Simulation summary

compound	symmetry	system	functional	remark	result
Hf$_3$PdCu$_2$Al$_3$ intermetallic	P$\bar{6}$2m, #189	-	r2SCAN	-	density of states at the Fermi level 0.36 per eV per atom
PbCdSn$_2$Te$_4$ (lead cadmium tin telluride)	P2/m, #10	-2.4% uniaxial strain along [001]	PBEsol	-	lowest optical-branch frequency at the BZ center (negative for an imaginary mode) 24.95 cm-1
Li$_2$NiP$_4$O$_{12}$	Cc, #9	-	r2SCAN+U	-	magnetisation μ$_{0M}$ 0.096 T
CoTaWO$_6$ (cobalt tantalum tungsten oxide)	P4$_2$nm, #102	-	r2SCAN+U	-	energy separation to the next valence band of the same spin 0.00 eV
Co4Pt5	I4/mmm	(100) surface, ending in 3 Pt over Co2Pt	r2SCAN	-	work function Φ 5.01 eV
Fe$_5$F$_{18}$ (iron fluoride)	P$\bar{3}$1m, #162	temperature: 300	r2SCAN+U	without scattering by spins	lattice thermal conductivity along the most conductive direction at room temperature (BTE, r2SCAN+U) 3.81 W/(m K); directionally averaged isotopically pure lattice thermal conductivity κ$_{lat}$ at room temperature from the Boltzmann transport equation with r²SCAN+U 2.63 W/(m K); lattice thermal conductivity along the a axis at room temperature from the Boltzmann transport equation with r2SCAN+U 2.04 W/(m K); b-axis κ$_L$ at room temperature from the phonon BTE with r2SCAN+U 2.04 W/(m K); c-axis lattice thermal conductivity at room temperature from the Boltzmann transport equation with r2SCAN+U 3.81 W/(m K)
O3-type NaCrS$_2$	-	-	r2SCAN shifted to the HSE06 gap	-	n$_o$(589 nm) 2.86; n$_c$(589 nm) 2.52
Li5CrO4	P2/m	-	r2SCAN + SOC	-	MAE per unit volume 0.060 MJ/m³; magnetocrystalline anisotropy energy 0.030 meV per magnetic atom
SrIrIn$_4$ intermetallic	Pmma, #51	-	r2SCAN	-	elastic constant C$_{11}$ 113 GPa; elastic constant C$_{12}$ 48.4 GPa; elastic constant C$_{13}$ 36.9 GPa; elastic constant C$_{22}$ 112 GPa; elastic constant C$_{23}$ 48.4 GPa; elastic constant C$_{33}$ 102 GPa
SrCa$_8$Sb$_6$ (strontium calcium antimonide)	R$\bar{3}$, #148	-	r2SCAN + SOC	-	undoped electrical conductivity over relaxation time along the a axis at 900 K 0.0022 ×10¹⁸ per Ω m s; intrinsic c-axis conductivity normalised by the relaxation time τ at 900 K 0.0053 ×10¹⁸ per Ω m s
CsRb$_2$Br$_3$ (cesium rubidium bromide)	P$\bar{3}$m1, #164	-	LDA	-	lowest optical-branch frequency at the BZ center (negative for an imaginary mode) 49.66 cm-1
hexagonal LaCu$_2$(0001) covered by CaCu5-type YCo$_5$(0001)	-	-	r2SCAN+rVV10	-	W$_{sep}$ 3.52 J/m^2; d$_{min}$ (film–substrate) 2.33 Å; contact potential difference Φ(film) − Φ(substrate) 0.08 eV